Simulation summary

Q: What does DFT-r2SCAN give for tetragonal Na₃BN₂ [P4₂/mnm]?
A: The net magnetic moment μ is 0.0 μB/atom.

Task: estimate the DFT-r2SCAN result for AgHgAsS3 [Cc].
Answer: net magnetic moment μ 0.0 μB/atom